Calculated properties

O6Sn3W (#15), 119Sn Mössbauer spectroscopy by r2SCAN+rVV10 => average Mössbauer isomer shift (IS) referenced to CaSnO3 or SnO2 3.14 mm/s
Al2AsIn4PSb4 (#5) by HSE06 => enthalpy of formation -0.27 eV atom⁻¹
CLa6P2S3 (#12) by r2SCAN+rVV10 => C_abs/V of a small sphere in water (400–700 nm) 9.3 μm²/μm³, C_abs/V of a small sphere in water (700–1350 nm) 18 μm²/μm³
SiSe2 (P-3m1), +2.25% biaxial strain in the (0001) plane by r2SCAN+D3(BJ) => direction-averaged hole mass mh (harmonic mean) 0.881 m_0, elastic strain energy 13.12 meV per atom, average in-plane normal stress (+ tensile, − compressive) 4.162 GPa
(001) Co4Mn3Si surface (#139), terminated by 2 Co over MnSi by r2SCAN => WF 4.21 eV
kesterite Ag2ZnGeS4 (I-4), interstitial H by HSE06 => transition level ε(+/-) measured from the VBM 1.78 eV, transition level ε(+/-) measured down from the CBM 0.38 eV
HfSe6VZr (#146) by rev-vdW-DF2 => lattice parameter a 6.289 angstrom, c-axis length 18.25 angstrom, volumetric mass density 6.332 g cm⁻³, mean NN distance 2.579 angstrom
LiMn3(HSeO3)6(SeO3)2 (R-3), at 300 K by r2SCAN+U => ω at 50% κph accumulation (100 nm grains) 40 cm-1